compound  symmetry  case  theory  cleavage energy [J/m²]
ZrP2O6F2  P-3m1  sheet, 1 layer  rev-vdW-DF2  0.21
CdZn2Se3  #11  nanosheet, 1-layer  r2SCAN+D3(BJ)  0.36